CaZrSn2Si2 [Imm2]; GGA-PBE; unit-cell volume (12 atoms): 286.3 Å³; volume per atom: 23.86 Å³
tantalum niobium indium carbide TaNbInC [P-3m1]; OFR2; unit-cell volume: 124.0 Å³; number of atoms in the cell: 8; volume per atom: 15.49 Å³
CdZn3(OH)Se3Cl [P2_1/m]; HSE06+D3; unit-cell volume: 400.0 Å³; number of formula units Z: 2
Zr4TiCu [P4/mmm]; r²SCAN; unit-cell volume (6 atoms): 121.8 Å³
VWO5 [Pmc21]; GGA-PBEsol; unit-cell volume: 217.7 Å³; number of atoms in the cell: 14
VCu2 intermetallic [Immm]; PET-OMat-S (machine-learned potential); unit-cell volume (6 atoms): 73.43 Å³
silver lanthanum silicide Ag2LaSi2 [P4/mmm]; DFT-LDA; unit-cell volume: 93.45 Å³; number of atoms in the cell: 5
strontium titanium hafnium oxide Sr2TiHfO6 [P4/mmm]; GGA-PBEsol; unit-cell volume (10 atoms): 129.5 Å³